{"compound": "YCoB5O10", "space_group": "P21/c", "method": "r²SCAN+U", "elastic constant (C44) [GPa]": 76.0, "elastic constant (C55) [GPa]": 76.3, "elastic constant (C66) [GPa]": 66.5, "elastic constant (C15) [GPa]": 44.6, "elastic constant (C25) [GPa]": 10.1, "elastic constant (C35) [GPa]": -10.4}
{"compound": "rhombohedral NaYbS2", "space_group": "No. 166", "method": "r2SCAN", "elastic constant (C11) [GPa]": 107, "elastic constant (C12) [GPa]": 26.6, "elastic constant (C13) [GPa]": 26.9, "elastic constant (C33) [GPa]": 68.4, "elastic constant (C44) [GPa]": 27.5, "elastic constant (C14) [GPa]": 6.8}
{"compound": "triclinic BaYMgNbO6", "space_group": "No. 1", "method": "r2SCAN", "elastic constant (C44) [GPa]": 65.5, "elastic constant (C55) [GPa]": 74.2, "elastic constant (C66) [GPa]": 80.8, "elastic constant (C14) [GPa]": -9.1, "elastic constant (C15) [GPa]": 5.6, "elastic constant (C16) [GPa]": 10.5}
{"compound": "triclinic C11H11N3S2", "space_group": "No. 2", "method": "r²SCAN+rVV10", "elastic constant (C45) [GPa]": -1.0, "elastic constant (C46) [GPa]": 2.5, "elastic constant (C56) [GPa]": 0.3}
{"compound": "Fe6Ga", "space_group": "R-3m", "method": "r2SCAN", "elastic constant (C11) [GPa]": 310, "elastic constant (C12) [GPa]": 127, "elastic constant (C13) [GPa]": 79.9, "elastic constant (C33) [GPa]": 343, "elastic constant (C44) [GPa]": 55.8, "elastic constant (C14) [GPa]": 38.0}
{"compound": "orthorhombic Y2Au3Al4Si2", "space_group": "No. 65", "method": "r2SCAN", "elastic constant (C11) [GPa]": 165, "elastic constant (C12) [GPa]": 96.0, "elastic constant (C13) [GPa]": 78.2, "elastic constant (C22) [GPa]": 188, "elastic constant (C23) [GPa]": 85.2, "elastic constant (C33) [GPa]": 154}
{"compound": "picromerite (K2Mg(SO4)2·6H2O)", "method": "r2SCAN", "elastic constant (C46) [GPa]": -0.1}
{"compound": "rhombohedral LaAg3S3", "space_group": "No. 148", "method": "r2SCAN", "elastic constant (C11) [GPa]": 90.1, "elastic constant (C12) [GPa]": 45.6, "elastic constant (C13) [GPa]": 41.5, "elastic constant (C33) [GPa]": 90.8, "elastic constant (C44) [GPa]": 20.2, "elastic constant (C14) [GPa]": 0.3}
{"compound": "Y3Fe2Sn4", "space_group": "P-1", "method": "r2SCAN", "elastic constant (C11) [GPa]": 130, "elastic constant (C12) [GPa]": 69.0, "elastic constant (C13) [GPa]": 35.1, "elastic constant (C22) [GPa]": 103, "elastic constant (C23) [GPa]": 34.1, "elastic constant (C33) [GPa]": 160}
{"compound": "V3Mo3B4", "space_group": "Amm2", "method": "r2SCAN", "elastic constant (C44) [GPa]": 226, "elastic constant (C55) [GPa]": 224, "elastic constant (C66) [GPa]": 228}
{"compound": "G-phase Nb6Co16Ge7", "method": "r2SCAN", "elastic constant (C11) [GPa]": 357, "elastic constant (C12) [GPa]": 134, "elastic constant (C44) [GPa]": 109}
{"compound": "monoclinic CoTeO4", "space_group": "No. 14", "method": "r²SCAN+U", "elastic constant (C44) [GPa]": 135, "elastic constant (C55) [GPa]": 97.4, "elastic constant (C66) [GPa]": 119, "elastic constant (C15) [GPa]": 36.2, "elastic constant (C25) [GPa]": -20.3, "elastic constant (C35) [GPa]": 17.4}